{"compound": "Pb5Si4C3", "space_group": "Pm", "system": "at 0.5 GPa", "method": "DFT-r2SCAN", "longest C–neighbour distance in the first coordination sphere [Å]": 1.802, "relative change in volume ΔV/V0 [%]": -0.932}